Computed values

CuAsO4 (C2/m), N on O's site, site 4i at 0.44 0 0.14 by r²SCAN+rVV10 with HSE06 band edges (remark: further charges may be stable) => unpaired electrons (charge +2) 1, unpaired electrons (charge +1) 0.00
NiRh2Se4 (C2/m) by HSE06 => hole mass in the heaviest direction 1.7 m_e, hole density of states mass 1.2 m_e, effective density of valence states at 300 K 3.2e+19 per cm³
cadmium metastannate (CdSnO₃) (R3c) by MACE-MPA-0 (machine-learned potential) => elastic constant C44 66.46 GPa, highest zone-centre vibration of the computed cell 665.0 cm⁻¹, Poisson's ratio (Hill average) 0.302, longitudinal speed of sound in a polycrystal 5.722 km/s, transverse speed of sound in a polycrystal 3.045 km/s, elastic Debye temperature 432.6 K [experiment: CdSnO3 (perovskite structure, Pnma): longitudinal speed of sound 6.33 km/s (polycrystal), transverse speed of sound 3.38 km/s (polycrystal)]
MnGaPaO5 (C2/c) by r²SCAN+U shifted to the HSE06 gap => refractive index at 589 nm (along b) 2.18, refractive index at 589 nm (at 14° from c) 2.24, refractive index at 589 nm (at 23° from a) 2.28